We ran r2SCAN on orthorhombic CuPd2Zr (Pmmn) and found that its zirconium 4d density of states at the Fermi energy per eV per zirconium atom is 0.71, its palladium 4d density of states at the Fermi energy per eV per palladium atom is 0.13 and its copper 3d density of states at the Fermi energy per eV per copper atom is 0.083. When orthorhombic BiIn2 (Cmcm) is calculated with r2SCAN+rVV10, the indium 5s density of states at the Fermi energy per eV per indium atom is 0.084, the indium 5p density of states at the Fermi energy per eV per indium atom is 0.34, the bismuth 6s density of states at the Fermi energy per eV per bismuth atom is 0.034 and the bismuth 6p density of states at the Fermi energy per eV per bismuth atom is 0.42. When tetragonal Al8FeY2 (P4/mmm) is calculated with r2SCAN, the yttrium 4d density of states at the Fermi energy per eV per yttrium atom is 0.39, the iron 3d density of states at the Fermi energy per eV per iron atom is 0.76 and the aluminum 3p density of states at the Fermi energy per eV per aluminum atom is 0.17. When monoclinic SnPt2Sc2 (C2/c) is calculated with r2SCAN, the scandium 3d density of states at the Fermi energy per eV per scandium atom is 0.73, the platinum 5d density of states at the Fermi energy per eV per platinum atom is 0.14, the tin 5s density of states at the Fermi energy per eV per tin atom is 0.024 and the tin 5p density of states at the Fermi energy per eV per tin atom is 0.27. We ran r2SCAN on hexagonal Bi3Sc10Te3 (P-62m) and found that its scandium 3d density of states at the Fermi energy per eV per scandium atom is 0.67, its bismuth 6s density of states at the Fermi energy per eV per bismuth atom is 0.003, its bismuth 6p density of states at the Fermi energy per eV per bismuth atom is 0.060, its tellurium 5s density of states at the Fermi energy per eV per tellurium atom is 0.004 and its tellurium 5p density of states at the Fermi energy per eV per tellurium atom is 0.052. We ran r2SCAN on orthorhombic AuCuLa2 (Pmc21) and found that its lanthanum 5d density of states at the Fermi energy per eV per lanthanum atom is 0.73, its lanthanum 4f density of states at the Fermi energy per eV per lanthanum atom is 0.082, its copper 3d density of states at the Fermi energy per eV per copper atom is 0.051 and its gold 5d density of states at the Fermi energy per eV per gold atom is 0.040. We ran r2SCAN+rVV10 on tetragonal La4Ba2Sb3O2 (I4/mmm) and found that its barium 5d density of states at the Fermi energy per eV per barium atom is 0.25, its lanthanum 5d density of states at the Fermi energy per eV per lanthanum atom is 0.66, its lanthanum 4f density of states at the Fermi energy per eV per lanthanum atom is 0.077, its antimony 5s density of states at the Fermi energy per eV per antimony atom is 0.001, its antimony 5p density of states at the Fermi energy per eV per antimony atom is 0.031 and its oxygen 2p density of states at the Fermi energy per eV per oxygen atom is 0.055. When CaLa2As3 (P-3m1) is calculated with r2SCAN+rVV10, the calcium 3d density of states at the Fermi energy per eV per calcium atom is 0.34, the lanthanum 5d density of states at the Fermi energy per eV per lanthanum atom is 0.22, the lanthanum 4f density of states at the Fermi energy per eV per lanthanum atom is 0.18, the arsenic 4s density of states at the Fermi energy per eV per arsenic atom is 0.004 and the arsenic 4p density of states at the Fermi energy per eV per arsenic atom is 1.36. We ran r2SCAN on Rh2Se3 (R-3c) and found that its rhodium 4d density of states at the Fermi energy per eV per rhodium atom is 0.076 and its selenium 4p density of states at the Fermi energy per eV per selenium atom is 0.030. When Ta3B2P (P63/mmc) is calculated with r2SCAN, the tantalum 5d density of states at the Fermi energy per eV per tantalum atom is 0.28, the boron 2p density of states at the Fermi energy per eV per boron atom is 0.081 and the phosphorus 3p density of states at the Fermi energy per eV per phosphorus atom is 0.082. When hexagonal AlRh2Mg3Y3 (P-62m) is calculated with r2SCAN, the yttrium 4d density of states at the Fermi energy per eV per yttrium atom is 0.85, the rhodium 4d density of states at the Fermi energy per eV per rhodium atom is 0.33 and the aluminum 3p density of states at the Fermi energy per eV per aluminum atom is 0.68. When tetragonal Zn3Pt4YSr2 (P-4m2) is calculated with r2SCAN, the strontium 4d density of states at the Fermi energy per eV per strontium atom is 0.43, the yttrium 4d density of states at the Fermi energy per eV per yttrium atom is 1.00, the platinum 5d density of states at the Fermi energy per eV per platinum atom is 0.17 and the zinc 3d density of states at the Fermi energy per eV per zinc atom is 0.009. We ran r2SCAN on ZrTaAl (Imma) and found that its zirconium 4d density of states at the Fermi energy per eV per zirconium atom is 1.43, its tantalum 5d density of states at the Fermi energy per eV per tantalum atom is 0.91 and its aluminum 3p density of states at the Fermi energy per eV per aluminum atom is 0.17. When hexagonal PbCuCe (P63/mmc) is calculated with r2SCAN, the cerium 5d density of states at the Fermi energy per eV per cerium atom is 0.18, the cerium 4f density of states at the Fermi energy per eV per cerium atom is 0.082, the copper 3d density of states at the Fermi energy per eV per copper atom is 0.029, the lead 6s density of states at the Fermi energy per eV per lead atom is 0.002 and the lead 6p density of states at the Fermi energy per eV per lead atom is 0.069. When orthorhombic FeMo2W (Cmmm) is calculated with r2SCAN, the tungsten 5d density of states at the Fermi energy per eV per tungsten atom is 0.30, the molybdenum 4d density of states at the Fermi energy per eV per molybdenum atom is 0.51 and the iron 3d density of states at the Fermi energy per eV per iron atom is 0.42. When monoclinic La6Sb3As2P (C2/m) is calculated with r2SCAN+rVV10, the phosphorus 3p density of states at the Fermi energy per eV per phosphorus atom is 0.031. When rhombohedral TiSeS (R3m) is calculated with r2SCAN+rVV10, the titanium 3d density of states at the Fermi energy per eV per titanium atom is 0.25, the selenium 4p density of states at the Fermi energy per eV per selenium atom is 0.061 and the sulfur 3p density of states at the Fermi energy per eV per sulfur atom is 0.061. When tetragonal Ru2YGe2 (I4/mmm) is calculated with r2SCAN, the yttrium 4d density of states at the Fermi energy per eV per yttrium atom is 0.49, the ruthenium 4d density of states at the Fermi energy per eV per ruthenium atom is 0.57, the germanium 4s density of states at the Fermi energy per eV per germanium atom is 0.030 and the germanium 4p density of states at the Fermi energy per eV per germanium atom is 0.16. We ran r2SCAN on Cu3GeSe3S (Cm) and found that its copper 3d density of states at the Fermi energy per eV per copper atom is 0.60, its germanium 4s density of states at the Fermi energy per eV per germanium atom is 0.011, its germanium 4p density of states at the Fermi energy per eV per germanium atom is 0.045, its selenium 4p density of states at the Fermi energy per eV per selenium atom is 0.65 and its sulfur 3p density of states at the Fermi energy per eV per sulfur atom is 0.43. We ran r2SCAN on ScMgTi2N (P4/mmm) and found that its scandium 3d density of states at the Fermi energy per eV per scandium atom is 0.46, its titanium 3d density of states at the Fermi energy per eV per titanium atom is 0.75 and its nitrogen 2p density of states at the Fermi energy per eV per nitrogen atom is 0.032. When Sr3CaRh (C2/m) is calculated with r2SCAN, the strontium 4d density of states at the Fermi energy per eV per strontium atom is 0.56, the calcium 3d density of states at the Fermi energy per eV per calcium atom is 0.31 and the rhodium 4d density of states at the Fermi energy per eV per rhodium atom is 0.19. We ran r2SCAN on orthorhombic Ga5Pd2Mg (Immm) and found that its palladium 4d density of states at the Fermi energy per eV per palladium atom is 0.17, its gallium 4s density of states at the Fermi energy per eV per gallium atom is 0.088 and its gallium 4p density of states at the Fermi energy per eV per gallium atom is 0.27. When tetragonal In3Pd4Sr2Sb (P-4m2) is calculated with r2SCAN, the strontium 4d density of states at the Fermi energy per eV per strontium atom is 0.32, the palladium 4d density of states at the Fermi energy per eV per palladium atom is 0.18, the indium 5s density of states at the Fermi energy per eV per indium atom is 0.078, the indium 5p density of states at the Fermi energy per eV per indium atom is 0.47, the antimony 5s density of states at the Fermi energy per eV per antimony atom is 0.047 and the antimony 5p density of states at the Fermi energy per eV per antimony atom is 0.32. We ran r2SCAN on tetragonal Ga2AuLa5 (I4/mcm) and found that its lanthanum 5d density of states at the Fermi energy per eV per lanthanum atom is 1.03, its lanthanum 4f density of states at the Fermi energy per eV per lanthanum atom is 0.10, its gold 5d density of states at the Fermi energy per eV per gold atom is 0.079, its gallium 4s density of states at the Fermi energy per eV per gallium atom is 0.030 and its gallium 4p density of states at the Fermi energy per eV per gallium atom is 0.35. When monoclinic TiY5P6 (C2/m) is calculated with r2SCAN, the yttrium 4d density of states at the Fermi energy per eV per yttrium atom is 0.21, the titanium 3d density of states at the Fermi energy per eV per titanium atom is 0.98 and the phosphorus 3p density of states at the Fermi energy per eV per phosphorus atom is 0.075. When orthorhombic Ga3Y4Si (Pmm2) is calculated with r2SCAN, the yttrium 4d density of states at the Fermi energy per eV per yttrium atom is 0.72, the gallium 4s density of states at the Fermi energy per eV per gallium atom is 0.008, the gallium 4p density of states at the Fermi energy per eV per gallium atom is 0.24 and the silicon 3p density of states at the Fermi energy per eV per silicon atom is 0.12. When MgRh2Ge2 (P21/m) is calculated with r2SCAN, the rhodium 4d density of states at the Fermi energy per eV per rhodium atom is 0.61, the germanium 4s density of states at the Fermi energy per eV per germanium atom is 0.052 and the germanium 4p density of states at the Fermi energy per eV per germanium atom is 0.33. When orthorhombic NpPdKSe3 (Cmcm) is calculated with r2SCAN+rVV10, the palladium 4d density of states at the Fermi energy per eV per palladium atom is 0.71, the neptunium 6d density of states at the Fermi energy per eV per neptunium atom is 0.16, the neptunium 5f density of states at the Fermi energy per eV per neptunium atom is 0.61 and the selenium 4p density of states at the Fermi energy per eV per selenium atom is 0.33. We ran r2SCAN on cubic RuNb3 (Fm-3m) and found that its niobium 4d density of states at the Fermi energy per eV per niobium atom is 0.48 and its ruthenium 4d density of states at the Fermi energy per eV per ruthenium atom is 0.54. We ran r2SCAN on tetragonal Ir3NiY2P4 (P-4m2) and found that its yttrium 4d density of states at the Fermi energy per eV per yttrium atom is 0.48, its nickel 3d density of states at the Fermi energy per eV per nickel atom is 0.69, its iridium 5d density of states at the Fermi energy per eV per iridium atom is 0.38 and its phosphorus 3p density of states at the Fermi energy per eV per phosphorus atom is 0.22. We ran r2SCAN on hexagonal InPtSr (P-62m) and found that its strontium 4d density of states at the Fermi energy per eV per strontium atom is 0.41, its platinum 5d density of states at the Fermi energy per eV per platinum atom is 0.23, its indium 5s density of states at the Fermi energy per eV per indium atom is 0.058 and its indium 5p density of states at the Fermi energy per eV per indium atom is 0.70. When tetragonal In2Mg2Sr (P4/nmm) is calculated with r2SCAN, the strontium 4d density of states at the Fermi energy per eV per strontium atom is 0.56, the indium 5s density of states at the Fermi energy per eV per indium atom is 0.045 and the indium 5p density of states at the Fermi energy per eV per indium atom is 0.86.